Simulation summary

According to r²SCAN, GaAg<sub>9</sub>Se<sub>6</sub> (space group P2<sub>1</sub>3) has a total spin moment of 0.00 μB/formula unit. According to r2SCAN+rVV10, Pd<sub>2</sub>Se<sub>3</sub> (space group Cmcm) has a total spin moment of 0.00 μB/formula unit. At the HSE level, CrGeS<sub>2</sub> (space group R-3m) (remark: not the ground state) shows a total spin moment of 3.02 μB/formula unit. At the GGA-PBE level, Cr<sub>3</sub>GeN (space group R-3m) shows a total spin moment of 0.00 μB/formula unit. According to r²SCAN, CrVB<sub>4</sub> (space group Immm) (remark: the magnetic order is undecided) has a total spin moment of 0.00 μB/formula unit. At the r2SCAN+rVV10 level, Sc<sub>3</sub>Pt<sub>2</sub>Rb<sub>3</sub>S<sub>10</sub> (space group C2/m) shows a total spin moment of 0.00 μB/formula unit. According to r²SCAN, GaWTi<sub>2</sub> (space group Fm-3m) has a total spin moment of 0.00 μB/formula unit. According to GGA-PBEsol, WCrSr<sub>2</sub>O<sub>6</sub> double perovskite (space group I4/m) (remark: other calculations of this phase find no net moment) has a total spin moment of 2.0 μB/formula unit. According to r²SCAN, Ti<sub>4</sub>LiS<sub>8</sub> (space group F-43m) has a total spin moment of 0.00 μB/formula unit. At the r²SCAN level, Hf3SiC2 (space group P63/mmc) shows a total spin moment of 0.00 μB/formula unit. According to HSE, BeMn<sub>5</sub>Te<sub>6</sub> (space group Cm) (remark: not the ground state) has a total spin moment of 25.00 μB/formula unit. According to r2SCAN+U, Cs2NiAlO4 (space group I-4) has a total spin moment of 0.00 μB/formula unit. At the r2SCAN+U level, NpLiRb<sub>2</sub>Cl<sub>6</sub> (space group C2/m) shows a total spin moment of 4.0 μB/formula unit. According to r²SCAN, CdCsBr<sub>2</sub>Cl (space group P4/mmm) has a total spin moment of 0.00 μB/formula unit. According to GGA-PBE, CsCaP (space group P4/nmm) has a total spin moment of 0.00 μB/formula unit. At the r²SCAN level, BaLa8Ir5 (space group C2/m) shows a total spin moment of 0.36 μB/formula unit. According to r²SCAN, Cd<sub>5</sub>Au<sub>2</sub>Ca (space group Immm) has a total spin moment of 0.00 μB/formula unit. According to optB86b-vdW, In<sub>2</sub>Se<sub>3</sub> (space group P6<sub>3</sub>mc) has a total spin moment of 0.00 μB/formula unit. According to HSEsol, Ti6In2ON (space group Fm-3m) (remark: another spin order may be lower) has a total spin moment of 5.71 μB/formula unit. According to r2SCAN+rVV10, SbSiTe4 (space group P-1) has a total spin moment of 0.00 μB/formula unit. At the r²SCAN level, NaScS<sub>2</sub>O<sub>8</sub> (space group C2/m) shows a total spin moment of 0.00 μB/formula unit. At the HSE06+D3 level, SiSe (space group Pnma) shows a total spin moment of 0.00 μB/formula unit. At the r²SCAN level, LaGe3N5 (space group P212121) shows a total spin moment of 0.00 μB/formula unit. According to r²SCAN, PtGdGe<sub>2</sub> (space group Immm) has a total spin moment of 0.00 μB/formula unit.